Simulation summary

When monoclinic Mn2CoKBr8 (space group P2/m) is calculated with r2SCAN+U+rVV10, the hull distance is 94 meV per atom, the density of states at the Fermi level is 0.39 per eV per atom, the unrenormalized Sommerfeld coefficient γ0 is 11.0 mJ/(mol K²) and the volumetric mass density is 4.22 g/cm^3.
When La4FeSn (space group Immm) is calculated with r2SCAN meta-GGA, the hull distance is 89 meV per atom, the E_coh is 4.22 eV/atom, the density of states at the Fermi level is 0.85 per eV per atom, the unrenormalized Sommerfeld coefficient γ0 is 12.06 mJ/(mol K²), the volumetric mass density is 6.66 g/cm^3 and the E_form (SOC) is -0.282 eV/atom.
When Ti4Fe3Ir (space group P4/mmm) is calculated with r2SCAN meta-GGA, the hull distance is 18 meV per atom, the E_coh is 5.41 eV/atom, the density of states at the Fermi level is 0.46 per eV per atom, the unrenormalized Sommerfeld coefficient γ0 is 8.64 mJ/(mol K²), the volumetric mass density is 8.38 g/cm^3 and the E_form (SOC) is -0.430 eV/atom.
When monoclinic AuBa3N (space group P21/m) is calculated with r2SCAN+rVV10, the hull distance is 88 meV per atom, the E_coh is 3.65 eV/atom, the density of states at the Fermi level is 0.50 per eV per atom, the unrenormalized Sommerfeld coefficient γ0 is 5.95 mJ/(mol K²), the volumetric mass density is 5.70 g/cm^3 and the E_form (SOC) is -0.591 eV/atom.